Simulation summary

LaAg5F8 (lanthanum silver fluoride) in I-4m2 | r2SCAN with spin–orbit coupling (remark: The undoped crystal's own electrons and holes change the coefficient by 10 μV/K or more up to 10¹⁹ per cm³ at 900 K, and the second set's often at heavier doping and lower temperature too. Those values hang on the gap, and on giving electrons and holes the same relaxation time. r2SCAN usually makes a gap too narrow. HSE06 gives these bands a gap of 2.62 eV; The holes are so heavy that they may hop rather than move in bands, which the calculation assumes) | Seebeck coefficient S (undoped, DOS scattering, 900 K): -667 μV/K
Li3Zn2Sn4 in P63/mmc | HSE06 with spin–orbit coupling | Seebeck coefficient S (undoped, DOS scattering, 600 K): -14 μV/K | Seebeck coefficient S (undoped, DOS scattering, 900 K): -16 μV/K
Cd3ZnO4 (cadmium zinc oxide) in Pmn2_1 | r2SCAN with spin–orbit coupling (remark: The undoped crystal's own electrons and holes change the coefficient by 10 μV/K or more up to 10¹⁸ per cm³ at 300 K, up to 10¹⁹ at 600 K and up to 10²⁰ at 900 K, and the second set's often at heavier doping and lower temperature too. Those values, of which some even have their sign reversed, hang on the gap, and on giving electrons and holes the same relaxation time. r2SCAN usually makes a gap too narrow. HSE06 gives these bands a gap of 1.29 eV) | Seebeck coefficient S (undoped, DOS scattering, 300 K): -369 μV/K | Seebeck coefficient S (undoped, DOS scattering, 600 K): -163 μV/K | Seebeck coefficient S (undoped, DOS scattering, 900 K): -107 μV/K
gallium monotelluride (GaTe) in R-3m | HSE06 with spin–orbit coupling | Seebeck coefficient S (undoped, DOS scattering, 600 K): 210 μV/K | Seebeck coefficient S (undoped, DOS scattering, 900 K): 113 μV/K
chalcopyrite ZnGeSb2 | HSE06 with spin–orbit coupling | Seebeck coefficient S (undoped, DOS scattering, 300 K): -348 μV/K | Seebeck coefficient S (undoped, DOS scattering, 600 K): -86 μV/K | Seebeck coefficient S (undoped, DOS scattering, 900 K): -12 μV/K
Ag2AuPS4 in Fmm2 | r2SCAN with spin–orbit coupling | Seebeck coefficient S (undoped, DOS scattering, 900 K): -760 μV/K
Ag3SbSe2S2 in C2 | r2SCAN with spin–orbit coupling (remark: The undoped crystal's own electrons and holes change the coefficient by 10 μV/K or more up to 10¹⁸ per cm³ at 600 K and up to 10¹⁹ at 900 K, and the second set's often at heavier doping and lower temperature too. Those values, of which some even have their sign reversed, hang on the gap, and on giving electrons and holes the same relaxation time. r2SCAN usually makes a gap too narrow. HSE06 gives these bands a gap of 1.07 eV) | Seebeck coefficient S (undoped, DOS scattering, 300 K): -864 μV/K | Seebeck coefficient S (undoped, DOS scattering, 600 K): -467 μV/K | Seebeck coefficient S (undoped, DOS scattering, 900 K): -311 μV/K
chalcopyrite CuGaSe2 in I-42d | r2SCAN with spin–orbit coupling (remark: The undoped crystal's own electrons and holes change the coefficient by 10 μV/K or more up to 10¹⁸ per cm³ at 600 K and up to 10¹⁹ at 900 K, and the second set's often at heavier doping and lower temperature too. Those values, of which some even have their sign reversed, hang on the gap, and on giving electrons and holes the same relaxation time. r2SCAN usually makes a gap too narrow. HSE06 gives these bands a gap of 1.30 eV) | Seebeck coefficient S (undoped, DOS scattering, 300 K): -899 μV/K | Seebeck coefficient S (undoped, DOS scattering, 600 K): -436 μV/K | Seebeck coefficient S (undoped, DOS scattering, 900 K): -275 μV/K
Ag2BiScS4 (silver bismuth scandium sulfide) in P2/m | r2SCAN with spin–orbit coupling (remark: The undoped crystal's own electrons and holes change the coefficient by 10 μV/K or more up to 10¹⁸ per cm³ at 900 K, and the second set's often at heavier doping and lower temperature too. Those values hang on the gap, and on giving electrons and holes the same relaxation time. r2SCAN usually makes a gap too narrow. HSE06 gives these bands a gap of 1.15 eV) | Seebeck coefficient S (undoped, DOS scattering, 600 K): 524 μV/K | Seebeck coefficient S (undoped, DOS scattering, 900 K): 365 μV/K
Pt5InAs (platinum indium arsenide) in P4/mmm | HSE06 with spin–orbit coupling | Seebeck coefficient S (undoped, DOS scattering, 300 K): 14 μV/K | Seebeck coefficient S (undoped, DOS scattering, 600 K): 19 μV/K | Seebeck coefficient S (undoped, DOS scattering, 900 K): 18 μV/K
BaGe2As2 in P4_2mc | r2SCAN with spin–orbit coupling (remark: The undoped crystal's own electrons and holes change the coefficient by 10 μV/K or more up to 10¹⁸ per cm³ at 600 K and up to 10¹⁹ at 900 K, and the second set's often at heavier doping and lower temperature too. Those values hang on the gap, and on giving electrons and holes the same relaxation time. r2SCAN usually makes a gap too narrow. HSE06 gives these bands a gap of 0.69 eV) | Seebeck coefficient S (undoped, DOS scattering, 300 K): 479 μV/K | Seebeck coefficient S (undoped, DOS scattering, 600 K): 283 μV/K | Seebeck coefficient S (undoped, DOS scattering, 900 K): 206 μV/K
chalcopyrite BeSiAs2 in I-42d | HSE06 with spin–orbit coupling | Seebeck coefficient S (undoped, DOS scattering, 900 K): 122 μV/K